Simulation summary

With r²SCAN+rVV10 and r²SCAN, we obtain for monoclinic K$_{3}$BP$_{2}$ (C2/c, No. 15) a centre of the most intense infrared absorption band of 1134 1/cm, an intensity of the strongest infrared line of 1875 km/mol, a total IR intensity of 2573 km/mol and a maximum polar-mode LO frequency ω$_{LO}$ of 1179 1/cm.
With r2SCAN, we obtain for hexagonal Mg$_{5}$Pd$_{3}$Zn (P6$_{3}$/mcm, No. 193) an interband ε$_{2}$ at 3 eV of 5.9 and an interband ε$_{2}$ at 5 eV of 3.9.
Calculations on rhombohedral Gd$_{3}$Ag$_{2}$Al$_{7}$ (R$\bar{3}$m, No. 166) with r2SCAN yield a K$_{0}$ of 89 GPa.
Calculations on orthorhombic Sr$_{3}$CaSe$_{4}$ (Cmmm, No. 65) with r²SCAN+rVV10 yield a calculated minimum direct band gap of 2.54 eV.